{"compound": "KCdSbSe3", "space_group": "P2_1/m, No. 11", "method": "r2SCAN+rVV10", "average K Bader charge [e]": 0.82, "average Cd Bader charge [e]": 0.72, "average Sb Bader charge [e]": 1.04, "average Se Bader charge [e]": -0.86}
{"compound": "WNi5Cu2", "space_group": "I4/mmm", "method": "DFT (r2SCAN)", "average W Bader charge [e]": 0.87, "average Ni Bader charge [e]": -0.18, "average Cu Bader charge [e]": 0.01}
{"compound": "TaPdCu", "space_group": "P-6m2", "method": "DFT (r2SCAN)", "average Ta Bader charge [e]": 1.13, "average Pd Bader charge [e]": -0.85, "average Cu Bader charge [e]": -0.27}
{"compound": "NbVCu2Si4", "space_group": "P4mm", "method": "DFT (r2SCAN)", "average Nb Bader charge [e]": 0.94, "average V Bader charge [e]": 0.91, "average Cu Bader charge [e]": -0.22, "average Si Bader charge [e]": -0.35}